DFT results

tetragonal palladium(II) oxide in P4$_{2}$/mmc | DFT-r2SCAN | reflectance (450 nm): 41 % | reflectance (550 nm): 40 % | reflectance (633 nm): 36 % | reflectance (650 nm): 39 %